DFT results

When Ni3Rh4Si (I4/mmm, tetragonal) is calculated with r2SCAN, the partial DOS of Ni 3d states at E_F per eV and Ni atom is 0.90, the partial DOS of Rh 4d states at E_F per eV and Rh atom is 0.85 and the partial DOS of Si 3p states at E_F per eV and Si atom is 0.080.
When Sm2Pd2Pb (P4/mbm, tetragonal) is calculated with r2SCAN, the partial DOS of Sm 5d states at E_F per eV and Sm atom is 0.72, the partial DOS of Pd 4d states at E_F per eV and Pd atom is 0.13, the partial DOS of Pb 6s states at E_F per eV and Pb atom is 0.032 and the partial DOS of Pb 6p states at E_F per eV and Pb atom is 0.44.
We ran r2SCAN on Sr3CaMg8 (R3m, rhombohedral) and found that its partial DOS of Sr 4d states at E_F per eV and Sr atom is 1.22 and its partial DOS of Ca 3d states at E_F per eV and Ca atom is 0.85.
When La6InTe5 (C2/m, monoclinic) is calculated with r²SCAN+rVV10, the partial DOS of La 5d states at E_F per eV and La atom is 0.69, the partial DOS of La 4f states at E_F per eV and La atom is 0.14, the partial DOS of In 5s states at E_F per eV and In atom is 0.003, the partial DOS of In 5p states at E_F per eV and In atom is 0.35, the partial DOS of Te 5s states at E_F per eV and Te atom is 0.004 and the partial DOS of Te 5p states at E_F per eV and Te atom is 0.065.
When Ba8Pd2PtAu (P2/m, monoclinic) is calculated with r2SCAN, the partial DOS of Ba 5d states at E_F per eV and Ba atom is 0.45, the partial DOS of Pd 4d states at E_F per eV and Pd atom is 0.035, the partial DOS of Pt 5d states at E_F per eV and Pt atom is 0.045 and the partial DOS of Au 5d states at E_F per eV and Au atom is 0.015.
When Y5Mg4Pt2 (Pbam, orthorhombic) is calculated with r2SCAN, the partial DOS of Y 4d states at E_F per eV and Y atom is 1.28 and the partial DOS of Pt 5d states at E_F per eV and Pt atom is 0.12.
We ran r2SCAN on BaSr3Zn3 (R-3m, rhombohedral) and found that its partial DOS of Ba 5d states at E_F per eV and Ba atom is 1.62, its partial DOS of Sr 4d states at E_F per eV and Sr atom is 0.72 and its partial DOS of Zn 3d states at E_F per eV and Zn atom is 0.007.
When Y2PdGe (Amm2, orthorhombic) is calculated with r2SCAN, the partial DOS of Y 4d states at E_F per eV and Y atom is 0.40, the partial DOS of Pd 4d states at E_F per eV and Pd atom is 0.085, the partial DOS of Ge 4s states at E_F per eV and Ge atom is 0.005 and the partial DOS of Ge 4p states at E_F per eV and Ge atom is 0.38.
We ran r2SCAN on Ca5AgGa4 (P4/mmm) and found that its partial DOS of Ca 3d states at E_F per eV and Ca atom is 0.34, its partial DOS of Ag 4d states at E_F per eV and Ag atom is 0.027, its partial DOS of Ga 4s states at E_F per eV and Ga atom is 0.039 and its partial DOS of Ga 4p states at E_F per eV and Ga atom is 0.50.
When Y2NbIr3 (P63/mmc, hexagonal) is calculated with r2SCAN, the partial DOS of Y 4d states at E_F per eV and Y atom is 0.55, the partial DOS of Nb 4d states at E_F per eV and Nb atom is 0.92 and the partial DOS of Ir 5d states at E_F per eV and Ir atom is 0.44.
We ran r2SCAN on Pt5InTe (P4/mmm, tetragonal) and found that its partial DOS of Pt 5d states at E_F per eV and Pt atom is 0.37, its partial DOS of In 5s states at E_F per eV and In atom is 0.042, its partial DOS of In 5p states at E_F per eV and In atom is 0.28, its partial DOS of Te 5s states at E_F per eV and Te atom is 0.13 and its partial DOS of Te 5p states at E_F per eV and Te atom is 0.21.
When Pd4In3Ga (P4/mmm) is calculated with r2SCAN, the partial DOS of Pd 4d states at E_F per eV and Pd atom is 0.22, the partial DOS of In 5s states at E_F per eV and In atom is 0.11, the partial DOS of In 5p states at E_F per eV and In atom is 0.29, the partial DOS of Ga 4s states at E_F per eV and Ga atom is 0.17 and the partial DOS of Ga 4p states at E_F per eV and Ga atom is 0.28.
We ran r2SCAN on Ba2Au4In3Bi (P-4m2, tetragonal) and found that its partial DOS of Ba 5d states at E_F per eV and Ba atom is 0.74, its partial DOS of Au 5d states at E_F per eV and Au atom is 0.11, its partial DOS of In 5s states at E_F per eV and In atom is 0.079, its partial DOS of In 5p states at E_F per eV and In atom is 0.91, its partial DOS of Bi 6s states at E_F per eV and Bi atom is 0.099 and its partial DOS of Bi 6p states at E_F per eV and Bi atom is 0.40.
We ran r2SCAN on Sc6Sb3As2Te (C2/m, monoclinic) and found that its partial DOS of Sc 3d states at E_F per eV and Sc atom is 0.37, its partial DOS of Sb 5s states at E_F per eV and Sb atom is 0.001, its partial DOS of Sb 5p states at E_F per eV and Sb atom is 0.080, its partial DOS of As 4s states at E_F per eV and As atom is 0.001, its partial DOS of As 4p states at E_F per eV and As atom is 0.049 and its partial DOS of Te 5s states at E_F per eV and Te atom is 0.002.
When ZrNiCuGa (F-43m, cubic) is calculated with r2SCAN, the partial DOS of Zr 4d states at E_F per eV and Zr atom is 0.57, the partial DOS of Ni 3d states at E_F per eV and Ni atom is 0.39, the partial DOS of Cu 3d states at E_F per eV and Cu atom is 0.14, the partial DOS of Ga 4s states at E_F per eV and Ga atom is 0.010 and the partial DOS of Ga 4p states at E_F per eV and Ga atom is 0.22.
We ran r2SCAN on Sr3InGaSn2 (Imm2, orthorhombic) and found that its partial DOS of Sn 5p states at E_F per eV and Sn atom is 0.17.
We ran r2SCAN on Y2TiAu3Al4 (P-4m2, tetragonal) and found that its partial DOS of Y 4d states at E_F per eV and Y atom is 0.55, its partial DOS of Ti 3d states at E_F per eV and Ti atom is 1.49, its partial DOS of Au 5d states at E_F per eV and Au atom is 0.091 and its partial DOS of Al 3p states at E_F per eV and Al atom is 0.30.
We ran r2SCAN on MoNiRh (Imm2, orthorhombic) and found that its partial DOS of Mo 4d states at E_F per eV and Mo atom is 0.75, its partial DOS of Ni 3d states at E_F per eV and Ni atom is 0.69 and its partial DOS of Rh 4d states at E_F per eV and Rh atom is 0.47.
We ran r2SCAN on IrPt6Zn (C2/m, monoclinic) and found that its partial DOS of Ir 5d states at E_F per eV and Ir atom is 1.90, its partial DOS of Pt 5d states at E_F per eV and Pt atom is 1.17 and its partial DOS of Zn 3d states at E_F per eV and Zn atom is 0.016.
When Sc4Ni3Si (Pmm2, orthorhombic) is calculated with r2SCAN, the partial DOS of Sc 3d states at E_F per eV and Sc atom is 0.99, the partial DOS of Ni 3d states at E_F per eV and Ni atom is 0.36 and the partial DOS of Si 3p states at E_F per eV and Si atom is 0.47.
When Y4ScIn3 (R-3m, rhombohedral) is calculated with r2SCAN, the partial DOS of Y 4d states at E_F per eV and Y atom is 0.84, the partial DOS of Sc 3d states at E_F per eV and Sc atom is 1.28, the partial DOS of In 5s states at E_F per eV and In atom is 0.016 and the partial DOS of In 5p states at E_F per eV and In atom is 0.27.
We ran r2SCAN on CoSn3 (P21/m) and found that its partial DOS of Co 3d states at E_F per eV and Co atom is 0.57, its partial DOS of Sn 5s states at E_F per eV and Sn atom is 0.059 and its partial DOS of Sn 5p states at E_F per eV and Sn atom is 0.21.
We ran r2SCAN on Ca6LaZn2 (C2/m) and found that its partial DOS of Ca 3d states at E_F per eV and Ca atom is 0.70, its partial DOS of La 5d states at E_F per eV and La atom is 1.27, its partial DOS of La 4f states at E_F per eV and La atom is 0.15 and its partial DOS of Zn 3d states at E_F per eV and Zn atom is 0.009.
We ran r²SCAN+rVV10 on TlIrO3 (R-3, rhombohedral) and found that its partial DOS of Tl 6s states at E_F per eV and Tl atom is 0.029, its partial DOS of Tl 6p states at E_F per eV and Tl atom is 0.024, its partial DOS of Ir 5d states at E_F per eV and Ir atom is 0.65 and its partial DOS of O 2p states at E_F per eV and O atom is 0.17.
When Ca2Ni2Si (C2/c, monoclinic) is calculated with r2SCAN, the partial DOS of Ca 3d states at E_F per eV and Ca atom is 0.31, the partial DOS of Ni 3d states at E_F per eV and Ni atom is 0.41 and the partial DOS of Si 3p states at E_F per eV and Si atom is 0.62.
When Hf3Zr3CuSb2 (P-62m, hexagonal) is calculated with r2SCAN, the partial DOS of Hf 5d states at E_F per eV and Hf atom is 0.84, the partial DOS of Zr 4d states at E_F per eV and Zr atom is 0.81, the partial DOS of Cu 3d states at E_F per eV and Cu atom is 0.20, the partial DOS of Sb 5s states at E_F per eV and Sb atom is 0.007 and the partial DOS of Sb 5p states at E_F per eV and Sb atom is 0.058.
We ran r2SCAN on MgPd8Ga2 (C2/m, monoclinic) and found that its partial DOS of Pd 4d states at E_F per eV and Pd atom is 0.28, its partial DOS of Ga 4s states at E_F per eV and Ga atom is 0.078 and its partial DOS of Ga 4p states at E_F per eV and Ga atom is 0.28.
When Sc5HfZn6 (Cmmm, orthorhombic) is calculated with r2SCAN, the partial DOS of Sc 3d states at E_F per eV and Sc atom is 1.08, the partial DOS of Hf 5d states at E_F per eV and Hf atom is 1.15 and the partial DOS of Zn 3d states at E_F per eV and Zn atom is 0.019.
When La2Cu (Cmcm, orthorhombic) is calculated with r2SCAN, the partial DOS of La 5d states at E_F per eV and La atom is 1.29, the partial DOS of La 4f states at E_F per eV and La atom is 0.14 and the partial DOS of Cu 3d states at E_F per eV and Cu atom is 0.14.
When Hf8Ni3Ag (P4/mmm, tetragonal) is calculated with r2SCAN, the partial DOS of Hf 5d states at E_F per eV and Hf atom is 0.61, the partial DOS of Ni 3d states at E_F per eV and Ni atom is 0.50 and the partial DOS of Ag 4d states at E_F per eV and Ag atom is 0.051.
We ran r2SCAN on Tb2Pd2Pb (P4/mbm, tetragonal) and found that its partial DOS of Tb 5d states at E_F per eV and Tb atom is 0.71, its partial DOS of Pd 4d states at E_F per eV and Pd atom is 0.13, its partial DOS of Pb 6s states at E_F per eV and Pb atom is 0.027 and its partial DOS of Pb 6p states at E_F per eV and Pb atom is 0.42.
When SrMg2Al2 (I4/mmm, tetragonal) is calculated with r2SCAN, the partial DOS of Sr 4d states at E_F per eV and Sr atom is 0.52 and the partial DOS of Al 3p states at E_F per eV and Al atom is 0.83.